Simulation summary

Crystal; Symmetry; Theory; Result
V4MoAl; P4/mmm; vdW-DF3-opt1; "unit cell volume 82.04 Å³; number of atoms in the cell 6"
SmCoGe2; Immm; r²SCAN; unit cell volume (32 atoms) 572.8 Å³
LiCdInTeSe2; P1; PBEsol; unit cell volume (12 atoms) 341.1 Å³
W2MoAl7Co; Cm; PET-OMat-S (machine-learned potential); "unit cell volume (22 atoms) 324.3 Å³; volume per atom 14.74 Å³"
Ta4C3N; Fmm2; PBEsol; "unit cell volume 356.7 Å³; number of atoms in the cell 32"
Nb3As; Pm-3n; r²SCAN+rVV10; "unit cell volume 133.6 Å³; number of atoms in the cell 8"
CsSr2F5; I4/mmm; rev-vdW-DF2; "unit cell volume (16 atoms) 318.2 Å³; volume per atom 19.89 Å³"
TlSbSe2; P21/m; r²SCAN+rVV10; unit cell volume (8 atoms) 224.8 Å³